Simulation summary

When hcp zinc metal ((0001) in-plane biaxial strain of -1.2%) is calculated with PBEsol, the electrical resistivity at 300 K is 5 micro-ohm cm. Experiment gives unstrained Zn (P63/mmc) a resistivity of 5.75 μΩ cm (273 K, wire).